Calculated properties

* tetragonal Na2Li(NH2)3 [#84]: r2SCAN energy above hull 0.0 meV/atom, cohesive energy 3.15 eV/atom, density 1.61 g/cm³
* Rb3Ce(AsO4)2 [P-3m1]: r²SCAN+U energy above hull 0.0 meV/atom, density 4.42 g/cm³
* monoclinic NaAg2HfF8 [#10]: r²SCAN+rVV10 energy above hull 94 meV/atom, cohesive energy 4.47 eV/atom, density 5.25 g/cm³, formation energy with spin-orbit coupling -2.696 eV/atom
* monoclinic In2GaAlS6 [#15]: r2SCAN energy above hull 56 meV/atom, cohesive energy 3.75 eV/atom, density 3.73 g/cm³
* rhombohedral RaGeF6 [#148]: r2SCAN energy above hull 0.0 meV/atom, cohesive energy 4.68 eV/atom, density 5.94 g/cm³, formation energy with spin-orbit coupling -3.348 eV/atom
* triclinic Se2F [#1]: r²SCAN+rVV10 energy above hull 129 meV/atom, cohesive energy 2.73 eV/atom, density 4.81 g/cm³
* FrY3F10 [Fm-3m]: r2SCAN energy above hull 0.0 meV/atom, density 5.59 g/cm³, formation energy with spin-orbit coupling -4.265 eV/atom
* triclinic MgAs2I8 [#2]: r²SCAN+rVV10 energy above hull 17 meV/atom, cohesive energy 2.24 eV/atom, density 4.87 g/cm³, formation energy with spin-orbit coupling -0.450 eV/atom
* monoclinic Ag3OsBr2Cl6 [#12]: r²SCAN+rVV10 energy above hull 6 meV/atom, cohesive energy 3.02 eV/atom, density 5.11 g/cm³, formation energy with spin-orbit coupling -0.608 eV/atom
* Rb2Co2O3 [Pnma]: r²SCAN+U energy above hull 17 meV/atom, density 3.92 g/cm³
* monoclinic C10H10Na2O8S2 [#14]: r²SCAN+rVV10 energy above hull 147 meV/atom, cohesive energy 4.83 eV/atom, density 1.87 g/cm³
* triclinic CdAlI4 [#2]: r²SCAN+rVV10 energy above hull 11 meV/atom, cohesive energy 2.49 eV/atom, density 4.61 g/cm³, formation energy with spin-orbit coupling -0.661 eV/atom
* trigonal NaCaScCl6 [#163]: r²SCAN+rVV10 energy above hull 1 meV/atom, cohesive energy 4.25 eV/atom, density 2.31 g/cm³
* monoclinic K2PbIn2O6 [#12]: r2SCAN energy above hull 0.0 meV/atom, cohesive energy 4.02 eV/atom, density 5.74 g/cm³, formation energy with spin-orbit coupling -1.602 eV/atom
* monoclinic TlCa2PuBr8 [#10]: r²SCAN+U energy above hull 51 meV/atom, density 4.51 g/cm³
* cubic Fr2KCrCl6 [#225]: r²SCAN+U+rVV10 energy above hull 0.0 meV/atom, density 4.15 g/cm³, formation energy with spin-orbit coupling -1.983 eV/atom
* tetragonal K4ScPu3O12 [#87]: r²SCAN+U energy above hull 52 meV/atom, density 6.32 g/cm³
* SbI3Cl8 [P-1]: r²SCAN+rVV10 energy above hull 0.0 meV/atom, cohesive energy 2.07 eV/atom, density 3.50 g/cm³, formation energy with spin-orbit coupling -0.597 eV/atom
* monoclinic Lu3CmS6 [#11]: r2SCAN energy above hull 0.0 meV/atom, cohesive energy 5.77 eV/atom, density 7.16 g/cm³, net moment 0.00 μB per formula unit, formation energy with spin-orbit coupling -2.306 eV/atom
* CsSbH2Br8 [P-1]: r²SCAN+rVV10 energy above hull 36 meV/atom, cohesive energy 2.35 eV/atom, density 3.84 g/cm³, formation energy with spin-orbit coupling -0.675 eV/atom
* C-type AlP3O9: r2SCAN energy above hull 0.0 meV/atom, cohesive energy 5.57 eV/atom, density 2.94 g/cm³; vs experiment: density 2.9 g/cm³ (monoclinic, single crystal, direct density measurement)
* monoclinic Cs3OF [#11]: r²SCAN+rVV10 energy above hull 38 meV/atom, cohesive energy 3.06 eV/atom, density 4.84 g/cm³
* LiCoP2O7 [P1]: r²SCAN+U energy above hull 15 meV/atom, density 3.49 g/cm³
* C7H5N3O2 [P-1]: r²SCAN+rVV10 energy above hull 315 meV/atom, cohesive energy 5.17 eV/atom, density 1.60 g/cm³
* monoclinic BaCo2(PO4)2 [#14]: r²SCAN+U energy above hull 15 meV/atom, density 3.94 g/cm³
* Ba2PuPoO6 [P-1]: r²SCAN+U energy above hull 0.0 meV/atom, density 8.08 g/cm³
* tetragonal Fr2MoOF5 [#107]: r²SCAN+U energy above hull 0.0 meV/atom, density 5.34 g/cm³, formation energy with spin-orbit coupling -2.844 eV/atom
* tetragonal Ra2PoSe2 [#139]: r²SCAN+rVV10 energy above hull 31 meV/atom, cohesive energy 4.01 eV/atom, density 7.24 g/cm³, formation energy with spin-orbit coupling -1.754 eV/atom
* SmScO3 [Pnma]: r2SCAN (remark: 4f levels left out) energy above hull 0.0 meV/atom, density 6.37 g/cm³
* monoclinic K2AgIn3Se6 [#15]: r²SCAN+rVV10 energy above hull 0.0 meV/atom, cohesive energy 3.34 eV/atom, density 4.65 g/cm³
* monoclinic C8H6AgN3O2 [#14]: r²SCAN+rVV10 energy above hull 289 meV/atom, cohesive energy 5.06 eV/atom, density 2.35 g/cm³
* Ni5O8 [R-3m]: r²SCAN+U energy above hull 59 meV/atom, density 5.25 g/cm³